DFT results

[r2SCAN] Cu5Ga4 intermetallic [P-1]: E_above_hull = 96 meV per atom, cohesive energy = 3.45 eV atom⁻¹, N(EF) = 0.28 per eV per atom, Sommerfeld constant without mass enhancement = 5.85 mJ/(mol K²), density ρ = 8.41 g/cc
[r2SCAN] Ni3ZnSi2 [P1]: E_above_hull = 16 meV per atom, cohesive energy = 4.56 eV atom⁻¹, N(EF) = 0.32 per eV per atom, Sommerfeld constant without mass enhancement = 4.50 mJ/(mol K²), density ρ = 7.30 g/cc
[r2SCAN] scandium molybdenum carbide Sc5Mo2C7 [Cmmm]: E_above_hull = 0.0 meV per atom, cohesive energy = 6.61 eV atom⁻¹, N(EF) = 0.20 per eV per atom, Sommerfeld constant without mass enhancement = 6.7 mJ/(mol K²), density ρ = 4.73 g/cc
[r2SCAN] Au5In4Al [P1]: E_above_hull = 96 meV per atom, cohesive energy = 3.24 eV atom⁻¹, N(EF) = 0.31 per eV per atom, Sommerfeld constant without mass enhancement = 7.3 mJ/(mol K²), density ρ = 11.58 g/cc, E_form (SOC) = -0.216 eV atom⁻¹